Formula	Space group	System	expt.	Method	Remark	Result
Sr3Ta2ZrO9	P-3m1	-	-	PBEsol	-	density of states within about 0.4 eV of the Fermi level 0.203 states/eV per atom; shear modulus (Hill average) 81.99 GPa; Young's modulus (Hill average) 214.4 GPa; elastic constant C11 289.2 GPa; elastic constant C12 119.6 GPa; elastic constant C13 148.1 GPa
La4BiS7	P-4m2	at 2 GPa	-	PBEsol	-	density of states within about 0.4 eV of the Fermi level 0.216 states/eV per atom
PtRhNiAl3	I4/mmm	-	-	HSE12s	-	density of states within about 0.4 eV of the Fermi level 0.267 states/eV per atom; highest zone-centre vibration of the computed cell 367.2 cm⁻¹
TaRh	P4/mmm	-	-	PBEsol	-	density of states within about 0.4 eV of the Fermi level 0.759 states/eV per atom; shear modulus (Hill average) 94.61 GPa; Young's modulus (Hill average) 253.4 GPa; elastic constant C11 426.6 GPa; elastic constant C12 156.1 GPa; elastic constant C13 192.9 GPa
Cu2Sb-type MnAlGe	P4/nmm	Co substituting for Al, 25% Co substitution	-	LDA	-	density of states within about 0.4 eV of the Fermi level 0.724 states/eV per atom; spin polarisation near the Fermi level -24.10 %; net spin moment of the cell 7.903 μB; largest spin moment on one atom 1.688 μB
Au3Cu8	C2/m	-	-	HSE12	-	density of states within about 0.4 eV of the Fermi level 0.216 states/eV per atom
Ta3Nb4CN6	P3m1	-	-	PBEsol	-	density of states within about 0.4 eV of the Fermi level 0.265 states/eV per atom; shear modulus (Hill average) 223.3 GPa; Young's modulus (Hill average) 549.3 GPa; elastic constant C11 609.5 GPa; elastic constant C12 218.4 GPa; elastic constant C13 144.9 GPa
Y2PtNi3Si4	P-4m2	Sb substituting for Si (site 1 of 3), 1 in 16	-	r2SCAN	-	density of states within about 0.4 eV of the Fermi level 0.445 states/eV per atom
FePtCu	Imm2	spins parallel	-	PBEsol	-	density of states within about 0.4 eV of the Fermi level 0.631 states/eV per atom; spin polarisation near the Fermi level -44.95 %; largest spin moment on one atom 2.842 μB
TiWCo9Cu	R3m	-	-	r2SCAN	doubtful	density of states within about 0.4 eV of the Fermi level 0.802 states/eV per atom; spin polarisation near the Fermi level -64.05 %; largest spin moment on one atom 1.640 μB
Ba5Ag2Sn	Fmmm	neutral Ba vacancy (site 1 of 3), 32-atom cell	-	PBEsol	-	density of states within about 0.4 eV of the Fermi level 0.931 states/eV per atom
RuNiAl12	Amm2	-	-	HSE06	-	density of states within about 0.4 eV of the Fermi level 0.342 states/eV per atom
MnPd14Ag	P4/mmm	-	-	optPBE-vdW	-	density of states within about 0.4 eV of the Fermi level 1.425 states/eV per atom; spin polarisation near the Fermi level 3.92 %; largest spin moment on one atom 3.922 μB
Sc2ZrTiAg8	I4/mmm	-	-	PBEsol	-	density of states within about 0.4 eV of the Fermi level 0.470 states/eV per atom; spin polarisation near the Fermi level 10.10 %; shear modulus (Hill average) 32.22 GPa; Young's modulus (Hill average) 88.55 GPa; highest zone-centre vibration of the computed cell 240.5 cm⁻¹; largest spin moment on one atom 0.632 μB
Ta4AuC2P	P-6m2	-	-	rSCAN	-	density of states within about 0.4 eV of the Fermi level 0.351 states/eV per atom
CsUAuTe3	Cmcm	(010)-plane biaxial strain: +2.4%	-	PBEsol+SOC	-	density of states within about 0.4 eV of the Fermi level 0.935 states/eV per atom; largest spin moment on one atom 1.755 μB; largest orbital moment on one atom, in size 2.796 μB
Sr2Fe3O3S2	Pbam	Cl substituting for S, 1 in 8	-	HSE06	-	density of states within about 0.4 eV of the Fermi level 0.005 states/eV per atom; net spin moment of the cell 47 μB; largest spin moment on one atom 3.495 μB
TiRuSi	Pnma	-	-	MS-PBEl	-	density of states within about 0.4 eV of the Fermi level 0.439 states/eV per atom
YMn2Si2	Fmmm	-	YMn2Si2 (I4/mmm): ordered moment = 2.4 μB (for Mn)	PBEsol	doubtful: it relaxed to a cell whose proportions differ from the given one's by over 8%	density of states within about 0.4 eV of the Fermi level 0.618 states/eV per atom; spin polarisation near the Fermi level -6.01 %; largest spin moment on one atom 1.749 μB
LaRh2GaGe	I4mm	Sn substituting for Ga, 1 out of 5	-	SOGGA	-	density of states within about 0.4 eV of the Fermi level 0.512 states/eV per atom
MgZr2In	P4/mmm	Ga substituting for In, 1 out of 8	-	PBEsol	-	density of states within about 0.4 eV of the Fermi level 0.814 states/eV per atom
β-W-type Nb3In	-	Al substituting for In, 1 out of 8	-	HSE06	-	density of states within about 0.4 eV of the Fermi level 1.027 states/eV per atom
Ag12CuIn3	P4/mmm	neutral interstitial O, periodic cell with 32 atoms	-	r2SCAN	-	density of states within about 0.4 eV of the Fermi level 0.288 states/eV per atom
NbW4Mo	P3m1	neutral vacancy on the W sublattice (next to 8 W), periodic cell with 36 atoms	-	PBEsol	-	density of states within about 0.4 eV of the Fermi level 0.530 states/eV per atom
BaSr3In4P4	I4mm	-	-	SCAN+rVV10	-	density of states within about 0.4 eV of the Fermi level 0.269 states/eV per atom
C10H6Br2AgCl4N2	P-1	external pressure of 1 GPa	-	PBEsol+D3(BJ)	doubtful: the average over energy may be far from the value at the Fermi level itself, and can even change the other way	density of states within about 0.4 eV of the Fermi level 0.113 states/eV per atom
CaNi2Pd2Ga6	Amm2	-	-	r2SCAN+rVV10	-	density of states within about 0.4 eV of the Fermi level 0.358 states/eV per atom
La4GaSn3	Pmm2	Pb substituting for Sn (site 2 of 3), 1 out of 12	-	r2SCAN	-	density of states within about 0.4 eV of the Fermi level 0.777 states/eV per atom
Mg2YPd4Sn	R-3m	neutral vacancy on the Y sublattice, periodic cell with 32 atoms	-	rMS-RPBEl	-	density of states within about 0.4 eV of the Fermi level 0.376 states/eV per atom
Ta3W2Nb	Cmmm	-	-	PBEsol	-	density of states within about 0.4 eV of the Fermi level 0.955 states/eV per atom
Ti4ZnRh	P4/nmm	-	-	PBEsol	-	density of states within about 0.4 eV of the Fermi level 0.732 states/eV per atom
Pt2Pd2Cd	Immm	-	-	r2SCAN	-	density of states within about 0.4 eV of the Fermi level 0.980 states/eV per atom; highest zone-centre vibration of the computed cell 204.8 cm⁻¹